Computed values

According to r²SCAN+rVV10, Ti₂AlGe₃ [Amm2] has a unit cell volume of 188.3 Å³, a number of atoms in the cell of 12 and a volume per atom of 15.69 Å³.
At the DFT (r2SCAN) level, FeCoB2 [P21/m] shows a unit cell volume of 62.56 Å³ and a number of formula units Z of 2.
At the DFT (r2SCAN) level, CaLaAlO₄ [I4mm] shows a unit cell volume (Z = 2) of 169.1 Å³.
According to MACE-MPA-0 (machine-learned potential), Cu₂MnSiSe₄ [I4̄2m] has a unit cell volume (16 atoms) of 353.3 Å³.
At the r²SCAN+U level, Li₂NiCoO₄ [P1̄] shows a unit cell volume (8 atoms) of 65.28 Å³.
According to DFT (LDA), CuGa2AsS2 [I-4m2] has a unit cell volume of 232.8 Å³ and a number of formula units Z of 2.
According to DFT (r2SCAN), WVN₂ [Pmm2] has a unit cell volume of 37.74 Å³ and a number of formula units Z of 1.
According to DFT-PBE, monoclinic GaAlO₃ has a unit cell volume (20 atoms) of 207.9 Å³.
At the DFT (r2SCAN) level, CaPtAl₂ [Cmcm] shows a unit cell volume of 319.7 Å³ and a number of formula units Z of 4.
At the DFT (r2SCAN) level, LiCa [Pm3̄m] shows a unit cell volume of 64.30 Å³ and a number of formula units Z of 1.
At the rVV10 level, cubic GeTe [Fm-3m] shows a unit cell volume of 228.8 Å³ and a number of atoms in the cell of 8.
According to PET-OMat-S (machine-learned potential), HfW3Al2C2 [P3m1] has a unit cell volume of 113.1 Å³ and a number of atoms in the cell of 8.
According to r²SCAN+rVV10, Fr₄CuGaTe₄ [I222] has a unit cell volume (Z = 2) of 862.6 Å³.
According to DFT-PBEsol, ordered SrTe₀.₅Se₀.₅ [P4/mmm] has a unit cell volume (4 atoms) of 132.6 Å³.
At the r²SCAN+rVV10 level, BaIn2BiSb [Pm] shows a unit cell volume of 680.6 Å³, a number of formula units Z of 4 and a volume per atom of 34.03 Å³.
At the HISS level, L12 ScIr₃ [Pm3̄m] shows a unit cell volume (4 atoms) of 59.11 Å³.
According to DFT-PBEsol, kesterite-type CZSiS has a unit cell volume (16 atoms) of 281.5 Å³ and a volume per atom of 17.59 Å³.
According to DFT (r2SCAN), Ti₂Nb₅ [C2/m] has a unit cell volume of 248.3 Å³ and a number of atoms in the cell of 14.
According to DFT (r2SCAN), Zr₆CoS₂ [Pnnm] has a unit cell volume (Z = 4) of 682.9 Å³ and a volume per atom of 18.97 Å³.
According to r²SCAN+D3(BJ), Bi2O2BrCl [Imma] has a unit cell volume (24 atoms) of 476.7 Å³.
According to PBE+D3(BJ), ScNbPSe₂ [R3m] has a unit cell volume (hexagonal axes) of 296.7 Å³ and a number of atoms in the cell of 15.
According to DFT (r2SCAN), Ba3AlN3 [P63/m] has a unit cell volume of 324.5 Å³, a number of atoms in the cell of 14 and a volume per atom of 23.18 Å³.
At the DFT-PBEsol level, ordered Hg₀.₂Zn₀.₈Te [I4̄m2] shows a unit cell volume (20 atoms) of 582.7 Å³.
According to DFT (r2SCAN), Zn4InPbSi2As8 [Amm2] has a unit cell volume of 752.0 Å³ and a number of formula units Z of 2.